Computed values

When Au2SnSb2 (space group R-3m, no. 166) (-3% biaxial strain in the (0001) plane) is calculated with DFT-r2SCAN, the lattice strain Δd/d0 of the (0001) planes is 5.301 %.
We ran DFT-r2SCAN on MgCdZnO3 (space group P3m1) (-1% biaxial strain in the (0001) plane) and found that its lattice strain Δd/d0 of the (0001) planes is 0.761 %.
We ran r2SCAN+rVV10 on Mo4S3SeTe4 (space group P3m1, no. 156) (-0.8% biaxial strain in the (0001) plane) and found that its lattice strain Δd/d0 of the (0001) planes is 0.378 %.
We ran DFT-r2SCAN on Föppl-structure lithium peroxide (-0.8% biaxial strain in the (0001) plane) and found that its lattice strain Δd/d0 of the (0001) planes is 0.137 %.
We ran DFT-HSE06 on ZnInAsSe (space group R3m, no. 160) (+1% biaxial strain in the (0001) plane) and found that its lattice strain Δd/d0 of the (0001) planes is -0.601 %.